First-principles data

When Cmcm CaTi2O4(001) on P2/c MgWO4(010) is calculated with r2SCAN+rVV10, the shortest distance across is 2.15 Å and the interface dipole is -0.88 eV.